Calculated properties

* YAgSn (P63mc): r2SCAN + spin-orbit coupling (remark: The undoped crystal's own electrons and holes change the coefficient by 10 μV/K or more up to 10²⁰ per cm³ at 300 K, up to 10²⁰ at 600 K and up to 10²¹ at 900 K, and the second set's often at heavier doping and lower temperature too. Those values, of which some even have their sign reversed, hang on the overlap, and on giving electrons and holes the same relaxation time. r2SCAN can close a real gap. HSE06 gives these bands no gap) undoped Seebeck coefficient at 300 K in the density-of-states scattering model 12 uV/K, undoped Seebeck coefficient at 600 K in the density-of-states scattering model 26 uV/K, undoped Seebeck coefficient at 900 K in the density-of-states scattering model 28 uV/K
* BaSiTe3 (P-1): HSE06 + spin-orbit coupling undoped Seebeck coefficient at 900 K in the density-of-states scattering model 265 uV/K